- RbMnRuAs2 (space group I-4m2), 99Ru Mössbauer spectrum: r²SCAN δIS (Ru, rel. to Ru metal) -0.38 mm/s, e²qQ for Ru -0.15 mm/s, electric field gradient Vzz at Ru -1.96 ×10²¹ V/m², electric field gradient asymmetry η at the ruthenium nucleus 0.00
- LaRuZn2 (space group Pnma), 99Ru Mössbauer spectrum: r²SCAN δIS (Ru, rel. to Ru metal) -0.22 mm/s, e²qQ for Ru 1.33 mm/s, electric field gradient Vzz at Ru 17.1 ×10²¹ V/m², electric field gradient asymmetry η at the ruthenium nucleus 0.26
- MgRu2Ge (space group Cmcm, No. 63), 99Ru Mössbauer resonance: r²SCAN δIS (Ru, rel. to Ru metal) -0.46 mm/s, e²qQ for Ru 0.13 mm/s, electric field gradient Vzz at Ru 1.65 ×10²¹ V/m², electric field gradient asymmetry η at the ruthenium nucleus 0.66
- RuBiAsO (space group P4/nmm, No. 129), 99Ru Mössbauer resonance: r²SCAN δIS (Ru, rel. to Ru metal) -0.50 mm/s, e²qQ for Ru 0.43 mm/s, electric field gradient Vzz at Ru 5.58 ×10²¹ V/m², electric field gradient asymmetry η at the ruthenium nucleus 0.00